Simulation summary

* Ba2Ru2As2N in C2/m, 99Ru Mössbauer spectrum: r2SCAN Ru isomer shift relative to Ru metal -0.34 mm/s, electric quadrupole interaction parameter eQV_zz for ruthenium 0.18 mm/s, EFG Vzz (Ru) 2.32 ×10²¹ V/m², Ru quadrupolar asymmetry parameter ηQ 0.24
* Mg3IrZn2 in P2/m: r2SCAN unscreened plasma energy of the conduction electrons 5.93 eV, lowest bare plasma energy over all polarisations 4.81 eV, energy of the lowest plasmon mode 13.83 eV, LSPR quality factor −ε′/ε″ (λ = 633 nm) 0.67, solar-weighted absorptance of an optically thick sample 29 %, light transmittance τv of a 10 nm layer 20 %